Within HSE06, Zr_Ti (site 2 of 3) in Ti5Al2N3 in R-3m (1 in every 20 substituted) is found to have a DOS within ~0.4 eV of EF of 0.351 states/eV per atom.